At the r2SCAN level, an isolated Cu solute atom in trigonal Hf2Ta4C5 in P3112 shows a heat of solution of Cu of 3.67 eV, a heat of solution of Cu at saturation of 3.67 eV, a change of volume by one atom of Cu of -3.2 Å³ and an excess of the heat at saturation over that from the element of 0.00 eV.